First-principles data

tetragonal Dy2Cu2In (#127) by r2SCAN => real dielectric function ε1(633 nm) -2.0, imaginary permittivity ε″ at 633 nm 15
film of BeNi on a-Al2O3 by r2SCAN with HSE06 band edges (remark: a learned potential made the glass; doubtful) => hole injection barrier 4.398 eV
tetragonal Ba3MnO5 (#140) by r2SCAN+U shifted to the HSE06 gap => n(E ⊥ c) at 589 nm 2.05, refractive index nc at 589 nm 2.11
monoclinic In(TeO3)Cl (#14), calculated at 300 K by r2SCAN+rVV10 => median free path of the heat carriers 57 nm, thermal-conductivity-weighted median phonon group velocity 2.5 km s⁻¹, τ_median of heat-conducting phonons 19 ps